GGA-PBEsol gives HgSnAs2 (I-42d) (temperature: 300, grain: 20) a share of the heat-carrying phonons' scattering that is by four-phonon collisions at 300 K by the Boltzmann equation in PBEsol of 36.3 % and a free path beyond which half of the heat is carried at 300 K by the Boltzmann equation in PBEsol of 34.2 nm.